DFT-r2SCAN predicts that MgAu2In (space group Pmmn, orthorhombic) has a volume of the conventional unit cell (Z = 2) of 148.8 Å³.
EAM (force field) predicts that TaTiCo6 (space group Cmmm, orthorhombic) has a unit cell volume (Z = 2) of 200.0 Å³ and a volume per atom of 12.50 Å³.